Crystal & Space group & Case & Method & Result \\
\hline
Lu0.25Bi0.75VO4 & I41/amd & random alloy & DFT-r2SCAN & mixing energy 4.4 meV/atom; interaction parameter 0.141 eV per shared site; density 6.27 g/cm³; volume above Vegard's law 0.0 % \\
Co2Mn0.5V0.5Al & Fm-3m, No. 225 & random solid solution & DFT-r2SCAN & mixing energy -28.5 meV/atom; interaction parameter -0.455 eV per shared site; net spin moment 0.75 μB/atom; density 7.10 g/cm³; volume above Vegard's law 0.4 % \\
Pd0.75Ir0.25Ge & Pnma, No. 62 & random solid solution & DFT-r2SCAN & mixing energy -22.7 meV/atom; interaction parameter -0.242 eV per shared site; density 10.45 g/cm³; volume above Vegard's law -0.5 % \\
Ti5SeTe3 & I4/m, No. 87 & random solid solution & DFT-r2SCAN & mixing energy 13.0 meV/atom; interaction parameter 0.156 eV per shared site; density 5.81 g/cm³; volume above Vegard's law 1.6 % \\
Pb0.139Cd0.861Se & P63mc, No. 186 & random solid solution & r2SCAN+rVV10 & mixing energy 31.4 meV/atom; interaction parameter 0.525 eV per shared site; density 5.77 g/cm³; volume above Vegard's law 0.1 % \\
CaVAlO4 & Pnma, No. 62 & random solid solution & r2SCAN+U & mixing energy 13.3 meV/atom; interaction parameter 0.187 eV per shared site; density 4.31 g/cm³; volume above Vegard's law 0.2 % \\
Ca2Ru0.5Sb1.5O7 & Fd-3m, No. 227 & random solid solution & DFT-r2SCAN & mixing energy 7.9 meV/atom; interaction parameter 0.231 eV per shared site; density 5.15 g/cm³; volume above Vegard's law 0.2 % \\
CaCu0.75Au0.25In2 & Cmcm, No. 63 & random solid solution & DFT-r2SCAN & mixing energy 2.5 meV/atom; interaction parameter 0.053 eV per shared site; density 6.76 g/cm³; volume above Vegard's law 0.1 % \\
Mo0.125Al0.875P & F-43m, No. 216 & random solid solution & DFT-r2SCAN & mixing energy 68.5 meV/atom; interaction parameter 1.253 eV per shared site; density 2.69 g/cm³; volume above Vegard's law 0.4 % \\
Cu2MgSiSeS3 & Pmn21, No. 31 & random solid solution & DFT-r2SCAN & mixing energy 5.4 meV/atom; interaction parameter 0.058 eV per shared site; density 3.79 g/cm³; volume above Vegard's law -0.1 % \\
Ta5Si0.75Ga2.25 & I4/mcm, No. 140 & random solid solution & DFT-r2SCAN & mixing energy -14.2 meV/atom; interaction parameter -0.202 eV per shared site; density 13.69 g/cm³; volume above Vegard's law 0.0 % \\
Sr0.938Ru0.062O & Fm-3m & random alloy & DFT-r2SCAN & mixing energy 17.5 meV/atom; interaction parameter 0.599 eV per shared site; net spin moment 0.00 μB/atom; density 5.24 g/cm³; volume above Vegard's law -1.0 % \\